First-principles data

Ag2GaAlO4 (silver gallium aluminum oxide) (I-4, #82) | r2SCAN + SOC (remark: The undoped crystal's own electrons and holes change the coefficient by 10 μV/K or more up to 10¹⁸ per cm³ at 600 K and up to 10¹⁹ at 900 K, and the second set's often at heavier doping and lower temperature too. Those values, of which some even have their sign reversed, hang on the gap, and on giving electrons and holes the same relaxation time. r2SCAN usually makes a gap too narrow. HSE06 gives these bands a gap of 1.95 eV) | thermoelectric power of the undoped crystal parallel to the a axis at 600 K -504 μV K⁻¹ | thermoelectric power of the undoped crystal parallel to the a axis at 900 K -351 μV K⁻¹ | intrinsic Seebeck coefficient along the c axis at 600 K -639 μV K⁻¹ | intrinsic Seebeck coefficient along the c axis at 900 K -423 μV K⁻¹
V2Co9Al (P4/mmm) | DFT (r2SCAN) | μ_0M_s 0.70 T | spin polarisation at the Fermi level -85 %